Calculated properties

Task: estimate the HSE06 with spin–orbit coupling result for an InGaP (In content 50%)/InGaAs (In content 18.75%) heterostructure grown on AlAs(110).
Answer: CBO (In₀.₁₈₇₅Ga₀.₈₁₂₅As relative to In₀.₅Ga₀.₅P) -0.315 eV, VBO (In₀.₅Ga₀.₅P relative to In₀.₁₈₇₅Ga₀.₈₁₂₅As) -0.560 eV, computed energy gap of In₀.₅Ga₀.₅P 1.923 eV and computed energy gap of In₀.₁₈₇₅Ga₀.₈₁₂₅As 1.048 eV

Q: What does HSE06 with spin–orbit coupling give for a MgTe/Cd₀.₂₅Mg₀.₇₅Se₀.₂₅Te₀.₇₅ heterostructure grown on CdTe(001)?
A: The CBO (Cd₀.₂₅Mg₀.₇₅Se₀.₂₅Te₀.₇₅ relative to MgTe) is -0.562 eV, the VBO (MgTe relative to Cd₀.₂₅Mg₀.₇₅Se₀.₂₅Te₀.₇₅) is -0.147 eV, the computed energy gap of MgTe is 2.93 eV and the computed energy gap of Cd₀.₂₅Mg₀.₇₅Se₀.₂₅Te₀.₇₅ is 2.23 eV.

Task: estimate the HSE06 with spin–orbit coupling result for an AlGaN (Al content 87.5%)/AlGaN (Al content 31.25%) heterostructure grown on AlN(0001).
Answer: CBO (Al₀.₃₁₂₅Ga₀.₆₈₇₅N relative to Al₀.₈₇₅Ga₀.₁₂₅N) -0.787 eV, computed energy gap of Al₀.₈₇₅Ga₀.₁₂₅N 5.327 eV and computed energy gap of Al₀.₃₁₂₅Ga₀.₆₈₇₅N 3.965 eV

Task: estimate the HSE06 with spin–orbit coupling result for an InP/AlAs₀.₃₁₂₅P₀.₁₈₇₅Sb₀.₅ heterostructure grown on InP(001).
Answer: CBO (AlAs₀.₃₁₂₅P₀.₁₈₇₅Sb₀.₅ relative to InP) 0.499 eV, VBO (InP relative to AlAs₀.₃₁₂₅P₀.₁₈₇₅Sb₀.₅) -0.380 eV, computed energy gap of InP 1.38 eV and computed energy gap of AlAs₀.₃₁₂₅P₀.₁₈₇₅Sb₀.₅ 1.50 eV

Q: What does HSE06 with spin–orbit coupling give for an In₀.₃₁₂₅Ga₀.₆₈₇₅As₀.₂₅Sb₀.₇₅/AlAsSb (Sb content 68.75%) heterostructure grown on GaSb(001)?
A: The CBO (AlAs₀.₃₁₂₅Sb₀.₆₈₇₅ relative to In₀.₃₁₂₅Ga₀.₆₈₇₅As₀.₂₅Sb₀.₇₅) is 0.618 eV, the VBO (In₀.₃₁₂₅Ga₀.₆₈₇₅As₀.₂₅Sb₀.₇₅ relative to AlAs₀.₃₁₂₅Sb₀.₆₈₇₅) is 0.437 eV, the computed energy gap of In₀.₃₁₂₅Ga₀.₆₈₇₅As₀.₂₅Sb₀.₇₅ is 0.313 eV and the computed energy gap of AlAs₀.₃₁₂₅Sb₀.₆₈₇₅ is 1.37 eV.

Task: estimate the HSE06 with spin–orbit coupling result for an InGaAs (In content 62.5%)/In₀.₈₁₂₅Ga₀.₁₈₇₅As₀.₄₃₇₅P₀.₅₆₂₅ heterostructure grown on InP(001).
Answer: CBO (In₀.₈₁₂₅Ga₀.₁₈₇₅As₀.₄₃₇₅P₀.₅₆₂₅ relative to In₀.₆₂₅Ga₀.₃₇₅As) 0.206 eV, VBO (In₀.₆₂₅Ga₀.₃₇₅As relative to In₀.₈₁₂₅Ga₀.₁₈₇₅As₀.₄₃₇₅P₀.₅₆₂₅) 0.246 eV, computed energy gap of In₀.₆₂₅Ga₀.₃₇₅As 0.536 eV and computed energy gap of In₀.₈₁₂₅Ga₀.₁₈₇₅As₀.₄₃₇₅P₀.₅₆₂₅ 0.988 eV

Task: estimate the HSE06 with spin–orbit coupling result for an InAlSb (In content 68.75%)/InAlSb (In content 81.25%) heterostructure grown on In₀.₈₁₂₅Al₀.₁₈₇₅Sb(001).
Answer: CBO (In₀.₈₁₂₅Al₀.₁₈₇₅Sb relative to In₀.₆₈₇₅Al₀.₃₁₂₅Sb) -0.120 eV, VBO (In₀.₆₈₇₅Al₀.₃₁₂₅Sb relative to In₀.₈₁₂₅Al₀.₁₈₇₅Sb) -0.018 eV, computed energy gap of In₀.₆₈₇₅Al₀.₃₁₂₅Sb 0.561 eV and computed energy gap of In₀.₈₁₂₅Al₀.₁₈₇₅Sb 0.423 eV

Task: estimate the a dielectric-dependent hybrid with spin–orbit coupling result for a β-(Al0.375Ga0.625)2O3/β-(Al0.75Ga0.25)2O3 heterostructure grown on β-(Al0.75Ga0.25)2O3(010).
Answer: CBO (β-(Al0.75Ga0.25)2O3 relative to β-(Al0.375Ga0.625)2O3) 0.759 eV, computed energy gap of β-(Al0.375Ga0.625)2O3 6.154 eV and computed energy gap of β-(Al0.75Ga0.25)2O3 7.064 eV